DFT results

compound; symmetry; functional; shear modulus of elasticity [GPa]; Young's modulus [GPa]; Poisson coefficient; mass per unit volume [g cm⁻³]; hydrostatic bulk modulus [GPa]; universal elastic anisotropy index
Au3 Ga1 La2 Zn4; P-4m2; r2SCAN; 17.8; 50.1; 0.41; 9.75; 90.7; 1.4
Ge1 In1 Mg2 Sr1; I4mm; r2SCAN; 34.4; 82.2; 0.20; 4.21; 45.0; 0.10
Rh3 Zn7; C2/m; r2SCAN; 60.1; 160; 0.33; 9.43; 153; 1.2
B2 H10 N2; Pc; r2SCAN+rVV10; 7.5; 19.8; 0.32; 0.98; 16.6; 4.6